crystal  symmetry  theory  remark  magnetic moment [μB per formula unit]
NiMnS2  #186  HSE  -  3.0
NdGa3  #221  LDA+U  -  0.00
RbTl2NpBr6  #14  r2SCAN+U  -  4.0
KY2CuO4  P-3m1  r²SCAN  -  0.00
NaInSn3Ge2  #18  HSEsol  -  0.00
Ti2CoNi  Fm-3m  r²SCAN  -  0.25
Tm2CoSi2  #12  r²SCAN  4f moments left out  1.18
ThMnFeGa2  I-4m2  r²SCAN  -  1.21